DFT results

Crystal & Symmetry & System & Functional & Remark & Result \\
\hline
rhombohedral Ru₃Ir₂Cu₂ & R3̄m & - & MACE-MPA-0 (machine-learned potential) & - & compression modulus 250 GPa \\
interface between La(111) and polar orthorhombic hafnia-type HfO₂(110) & - & - & r2SCAN+rVV10 & this method failed its lab check & work of separation W_sep 1.91 J/m²; work of adhesion W_ad (at most 2γ_metal) 1.70 J/m²; contact angle θ 0 deg \\
R3̄m PtTe(0001)/C2/m AlNbO₄(001) interface & - & - & r2SCAN+rVV10 & - & minimum interfacial distance 3.20 angstrom; interfacial dipole -0.24 eV \\
trigonal CoCu₈ & P3̄m1 & - & DFT-r2SCAN & - & modulus of elasticity in shear 60 GPa; E 161 GPa \\
Na(ClO2)F2 & Cmcm & - & r2SCAN+SOC & - & bandgap (r2SCAN, SOC included) 3.81 eV \\
tetragonal La₂CoZnC & P4/mmm & - & DFT-r2SCAN & - & electronic DOS at the Fermi energy 0.62 per eV per atom \\
monoclinic La₆As₂TeS₃ & C2/m & - & r2SCAN+rVV10 & - & average La Bader charge 1.59 e; average As Bader charge -1.78 e; average Te Bader charge -1.36 e; average S Bader charge -1.54 e \\
triclinic Mn₇Al₁₂ & P1̄ & - & DFT-r2SCAN & - & modulus of elasticity in shear 78.1 GPa; E 184 GPa; Poisson's ratio (μ) 0.18; volumetric mass density 4.26 g/cm³; modulus of hydrostatic compression 95.7 GPa; A_U 0.11 \\
ScPd2In2 & R-3m & - & DFT-r2SCAN & - & average Sc Bader charge 1.57 e; average Pd Bader charge -0.89 e; average In Bader charge 0.10 e \\
Tb3ReO7 & Amm2 & at 300 K & DFT-r2SCAN & - & lattice thermal conductivity along the a axis 3.4 W/m-K; lattice thermal conductivity along the b axis 2.9 W/m-K; c-axis lattice thermal conductivity 2.8 W/m-K \\
4H-silver & P6₃/mmc & uniaxial strain ε = +2.4% along [112̄0] & EAM (force field) & - & lowest zone-centre optic mode frequency (negative when imaginary) 53.10 cm⁻¹ \\
rhombohedral Ba₂NI & R3̄m & - & DFT-PBEsol & - & lowest zone-centre optic mode frequency (negative when imaginary) 48.93 cm⁻¹ \\
monoclinic YCrOTe₂ & C2/m & - & DFT-r2SCAN & - & phonon cut-off frequency ν_max 472 cm⁻¹; average phonon frequency ⟨ω⟩ 188 cm⁻¹; Debye temperature from the mean lattice vibrational frequency 360 K; widest gap in the phonon density of states 85 cm⁻¹; zero-point vibrational energy 34.9 meV/atom; constant-volume specific heat capacity at 298 K 0.277 J/g·K \\
Mg14AlSi & P-6m2 & - & DFT-r2SCAN & - & L* 95; a* value 0.00; CIELAB yellow-blue coordinate b* 0.00; CIELAB chroma 0.00 \\
schafarzikite-type MgSb₂O₄ & - & missing O atom (VO), Wyck. 8h, x/a = 0.13, y/b = 0.4, z/c = 0, allowed chemical potentials that minimize the defect's E_f & r2SCAN with HSE06 band edges & further charges may be stable & formation energy with the Fermi level at midgap 1.70 eV \\
BiMo2S2 & P21/m & - & DFT-r2SCAN & - & modulus of elasticity in shear 44.2 GPa; E 111 GPa; Poisson's ratio (μ) 0.25; volumetric mass density 7.63 g/cm³; modulus of hydrostatic compression 72.6 GPa; A_U 0.73 \\
LaIr2Si2 & P4/nmm & - & PBEsol+SOC & - & phonon cutoff energy 52 meV \\
Pca2₁ HfO₂(100)/Pnma Sr₂Ge(100) interface & - & - & r2SCAN+rVV10 & - & work of separation W_sep 0.954 J/m²; minimum interfacial distance 2.47 angstrom; interfacial dipole 1.24 eV \\
tetragonal YRh₅InAs₂ & P4/mmm & - & DFT-r2SCAN & - & V_zz at the Y nucleus -7.63 ×10²¹ V/m²; Y quadrupolar asymmetry parameter η_Q 0.00; V_zz at the In nucleus -0.05 ×10²¹ V/m²; In quadrupolar asymmetry parameter η_Q 0.00; magnitude of the In quadrupole coupling constant 0.949 MHz; highest NQR transition frequency for In 0.158 MHz \\
monoclinic CuFe₂Cl₈ & C2/m & - & r2SCAN+U+rVV10 & - & electron density-of-states effective mass 10 m_0; conduction-band effective DOS at 300 K 8e+20 per cm³; splitting between the lowest CB and the next like-spin CB 1.28 eV; hole eff. mass 10 m_0; effective hole mass for density of states calculations 9.1 m_0; 300 K effective density of valence-band states N_V 6.9e+20 per cm³ \\
amorphous Sn76Zn14In10 oxide & - & - & r2SCAN with HSE06's shift & a learned potential made the glass & n at 633 nm 2.105 \\
monoclinic Li₃RhPa₂Se₆ & C2/m & - & DFT-r2SCAN & - & net magnetic moment μ 0.2 Bohr magnetons per atom \\
amorphous Al64Ge27Y9 oxide & - & - & DFT-r2SCAN & a learned potential made the glass & DC dielectric constant 9.49 \\
orthorhombic NaCoNp₂O₈ & Cmmm & - & DFT-r2SCAN & - & electron effective mass 7.60 m_0 \\